Simulation summary

[r2SCAN] SrScAl4 intermetallic (F-43m, cubic) (remark: metallic, and in good metals electrons carry most of the heat): Pugh's ratio B/G = 1.53, P-wave velocity VP = 6.33 km/s, sound velocity vT (shear mode) = 3.74 km/s, mean sound velocity vm = 4.14 km/s, Debye temperature θD = 450 K, minimum lattice thermal conductivity κ_min = 1.0 W/(m·K)
[MS1] Al1 B2 Ga2 P5(0 1 0) surface (Cm, monoclinic), film thickness 5.3 Å: valence band maximum below the vacuum level = 5.5 eV
[r2SCAN] ordered Si0.5Ge2.5N4 (Pm, monoclinic), neutral Si antisite on the Ge site (SiGe) (site 2 of 5), 28-site supercell: mean outward displacement of first-shell atoms from the defect site = -0.082 Å, largest displacement of a host atom = 0.090 Å
[r2SCAN+D4] Ho1 I1 Te1 (Pmmn, orthorhombic): energy barrier for interlayer sliding = 3.78 meV/Å^2, sliding energy barrier (higher value if there are two interlayer gaps) = 3.78 meV/Å^2